NiCa2O4 (I4/mmm); r²SCAN; Curie temperature: 77 K; mean field temperature: 159 K; Curie Weiss temperature: 159 K; magnon bandwidth: 517 meV
MoCaF5 (P21/c); r²SCAN+U; Curie temperature: 3.6 K; mean field temperature: 8.6 K; Curie Weiss temperature: 8.6 K; magnon bandwidth: 2.8 meV; spin wave stiffness: 2.5 meV Å²; exchange stiffness: 0.03 pJ/m
CrO5P (P-1); r²SCAN+U+rVV10; Curie temperature: 54 K; mean field temperature: 134 K; Curie Weiss temperature: 134 K; magnon bandwidth: 66 meV
V2CoO6 (C2/c); r²SCAN+U; Curie temperature: 3.1 K; mean field temperature: 5.5 K; Curie Weiss temperature: 5.5 K; magnon bandwidth: 2.1 meV; spin wave stiffness: 2.3 meV Å²; exchange stiffness: 0.02 pJ/m